Lu2Y3Si3 (P63/mcm) was studied in DFT-r2SCAN, where its volume of the conventional unit cell (16 atoms) equals 378.6 Å³ and its volume per atom equals 23.66 Å³.

Within SOGGA11, TiCu2 (Cmcm) is found to have a unit-cell volume of 171.7 Å³, a number of formula units Z of 4 and a volume per atom of 14.31 Å³.

Within DFT-PBEsol, Ag2NiAu9 (C2/m) is found to have a volume of the unit cell of 393.5 Å³ and a number of atoms in the cell of 24.

Pd3Ni3Ag2AuSn6 (R3) was studied in DFT-PBEsol, where its conventional cell volume (hexagonal axes) equals 798.7 Å³ and its number of formula units Z equals 3.

Sr2IrSn2 (C2/m) was studied in DFT-r2SCAN, where its unit-cell volume (20 atoms) equals 572.4 Å³.

Within DFT-r2SCAN, In5Au2SnSb (Imm2) is found to have a volume of the conventional unit cell of 477.3 Å³, a number of formula units Z of 2 and a volume per atom of 26.51 Å³.

In4PAs3 (P-4m2) was studied in DFT-PBEsol, where its cell volume V equals 220.3 Å³, its number of formula units Z equals 1 and its volume per atom equals 27.54 Å³.

Within r²SCAN+D4, BaGa3Al4 (P4/mmm) is found to have a unit-cell volume (Z = 1) of 165.8 Å³.